Crystal & Symmetry & System & Method & Remark & Result \\
\hline
Cs2CdF5 & P4/mmm & - & r2SCAN meta-GGA & - & visible light transmittance of a 10 nm film 78 %; width of the hyperbolic frequency range 0.30 eV; average interband ε₂ between 800 and 2500 nm 0.50 \\
non-crystalline O60Al40 & - & Ni-on-Al substitution (Ni_Al), site-averaged & HSE06 hybrid DFT & this method failed its lab check; a learned potential made the glass & (+1/0) thermodynamic transition level above the valence band edge 0.53 eV; (+1/0) thermodynamic transition level below the conduction band edge 4.93 eV; (0/-1) thermodynamic transition level above the valence band edge 1.58 eV; (0/-1) thermodynamic transition level below the conduction band edge 3.88 eV; (-1/-2) thermodynamic transition level above the valence band edge 5.28 eV; (-1/-2) thermodynamic transition level below the conduction band edge 0.18 eV \\
Na3Ag3W2O6F6 & R-3 & N-on-O substitution (N_O) & r2SCAN with HSE06 band edges & - & (0/-1) thermodynamic transition level above the valence band edge 1.50 eV; (0/-1) thermodynamic transition level below the conduction band edge 2.52 eV \\
MgCd3Se4 & P-43m & - & r2SCAN meta-GGA & signs depend on the cell's orientation & SHG tensor component d14 19.6 pm/V \\
BaIrZnAl2 & P4/mmm & - & r2SCAN meta-GGA & - & ħω_p (intraband, unscreened) 2.77 eV; lowest bare plasma energy over all polarisations 2.66 eV; lowest volume plasmon energy Ep 12.40 eV; solar-weighted absorptance of an optically thick sample 60 %; visible light transmittance of a 10 nm film 27 %; width of the hyperbolic frequency range 0.00 eV \\
Ca2Pt4Zn5 & Fmmm & - & r2SCAN meta-GGA & - & ΔEf -0.69 eV per atom \\
Cs2Pt3Se4 & Fmmm & conduction electrons & r2SCAN with spin–orbit coupling & - & S (300 K, doping 1e+18 cm⁻³) -639 μV K⁻¹; S (300 K, doping 1e+19 cm⁻³) -442 μV K⁻¹; S (300 K, doping 1e+20 cm⁻³) -252 μV K⁻¹; S (300 K, doping 1e+21 cm⁻³) -88 μV K⁻¹ \\
HfSe3 & P2_1/m & -1% isotropic strain within the (001) plane & HSE06+D3(BJ) & - & mean atomic volume 21.7 Å^3/atom \\
Sn2PtS6 & C2/m & sheet, 2 layers & rVV10 & - & cleavage energy 0.40 J/m² \\
MgHf2Ga2 & P4/mbm & - & r2SCAN meta-GGA & - & electronic DOS at the Fermi energy 0.33 per eV per atom \\
ScGaGe & Cmcm & - & r2SCAN meta-GGA & - & distance between nearest germanium atoms 2.70 Å; distance between nearest gallium atoms 2.75 Å; nearest-neighbour Sc–Ge distance 2.77 Å \\
CsAg4Mn3Cl12 & R32 & - & r2SCAN+U+rVV10 & - & mean Bader charge on cesium atoms 0.89 e; mean Bader charge on silver atoms 0.63 e; mean Bader charge on manganese atoms 1.50 e; mean Bader charge on chlorine atoms -0.66 e \\
BaVS3 & Cmc2_1 & - & r2SCAN meta-GGA & - & electron DOS effective mass 5.4 m_0; effective density of states in the conduction band at 300 K 3.1e+20 per cm³; splitting between the lowest CB and the next like-spin CB 0.06 eV; effective hole mass 5.2 m_0; mh* (DOS) 5.1 m_0; effective density of states at the valence band edge at 300 K 2.8e+20 per cm³ \\
BaY2PdO5 & P4/mbm & - & Slack's formula on r2SCAN's elastic constants & - & lattice thermal conductivity estimated with the Slack equation at 300 K 5.79 W m-1 K-1 \\
PbVO3 & I4/m & - & r2SCAN+U & - & net magnetic moment μ 0.00 μB per atom \\
C7H7CuINO2 & P2_1/c & - & r2SCAN+rVV10 & - & conduction-band effective mass 3.90 m_0 \\
amorphous Al85W15 oxide & - & - & r2SCAN+rVV10 & a learned potential made the glass; this method failed its lab check; its conductivities tend to be low & κAF at 600 K 1.33 W m-1 K-1 \\
Hf7TiO16 & P1 & conduction electrons & HSE06 with spin–orbit coupling & The electrons are so heavy that they may hop rather than move in bands, which the calculation assumes & largest ratio of power factor to scattering time at 300 K 4.8 ×10¹⁰ W/(m K² s); largest ratio of power factor to scattering time at 600 K 4.4 ×10¹⁰ W/(m K² s); largest ratio of power factor to scattering time at 900 K 3.5 ×10¹⁰ W/(m K² s) \\
zinc telluride (110)/MgTe2O5 (001) interface & - & - & r2SCAN+rVV10 & - & work of interfacial separation 0.216 J/m²; shortest distance across the interface 2.06 Å; dipole-induced potential shift at the interface 0.787 eV \\
SrCaFe2O5 & P2_12_12_1 & - & r2SCAN meta-GGA & - & net magnetic moment μ 0.00 μB per atom \\
MgZnPI & P-3m1 & temperature: 300 & Boltzmann equation in PET-MAD, on a structure that the potential relaxed and DFT didn't & - & relative weight of the Wigner coherence term in κ_lat at 300 K (BTE with an ML interatomic potential) 6.25 %; relative contribution of four-phonon processes to the scattering of heat-carrying modes at 300 K, from the Boltzmann transport equation with a machine-learned potential 6.8 %; thermal-conductivity-weighted median phonon mean free path at 300 K from the BTE with a machine-learning interatomic potential 14.4 nm; aa component of the lattice thermal conductivity tensor at 300 K (phonon Boltzmann equation, ML interatomic potential) 3.29 W m-1 K-1; lattice contribution to the thermal conductivity along b at 300 K (Boltzmann transport, ML interatomic potential) 3.29 W m-1 K-1; κph ∥ c (300 K, BTE, ML potential) 0.62 W m-1 K-1 \\
Ga4Al2BP7 & R3m & - & DFT (PBEsol) & - & ΔEf -0.34 eV per atom \\
CuCr4AlSe8 & F-43m & under uniaxial strain of +1% in the [110] direction & DFT-LDA & - & maximum spin magnetic moment on a single atom 3.260 μB \\
Fr2Rb2CuO2 & C2/m & - & r2SCAN+rVV10 & - & electronic DOS at the Fermi energy 0.20 per eV per atom \\
C28H20N2O4 & P-1 & - & HSE06 hybrid DFT & - & calculated band-gap energy 3.11 eV \\
Ga2Al3B3O12 & P2_1/c & - & r2SCAN meta-GGA & - & ΔEf -2.71 eV per atom \\
Ba3Au2Sn2 & C2/m & - & r2SCAN meta-GGA & - & volume-specific absorption cross-section σ_abs/V of a small sphere in H₂O (400–700 nm) 21 μm²/μm³; volume-specific absorption cross-section σ_abs/V of a small sphere in H₂O (700–1350 nm) 8.3 μm²/μm³ \\
La2RhC & Immm & - & HSE06 hybrid DFT & - & electronic DOS in a window of about ±0.2 eV centered on the Fermi energy 0.639 states/eV per atom; mean Fermi speed 3.675 10⁵ m/s \\
Zr4Al & I4/m & - & DFT-LDA & - & electronic DOS in a window of about ±0.2 eV centered on the Fermi energy 1.278 states/eV per atom \\
LiAlSiS4 & I-4 & - & TPSS & - & calculated minimum direct band gap 3.902 eV \\
YCuF5 & C2/c & - & r2SCAN meta-GGA & - & phonon cut-off frequency ν_max 658 cm^-1; highest longitudinal-optic mode frequency at the Brillouin zone centre 658 cm^-1; mean vibrational frequency 257 cm^-1; Debye temperature from the mean phonon frequency 492 K; largest phonon band gap 14 cm^-1; ZPE 47.7 meV atom⁻¹ \\
Y3ScO6 & R-3 & N-on-O substitution (N_O), 18f position, fractional coordinates 0.03, 0.21, 0.4, synthesis conditions most favouring the defect & r2SCAN with HSE06 band edges & - & formation energy at the VBM for charge state +3 -1.76 eV; formation energy at the VBM for charge state +2 -0.86 eV; formation energy at the VBM for charge state 0 2.38 eV; formation energy at the VBM for charge state -1 4.75 eV \\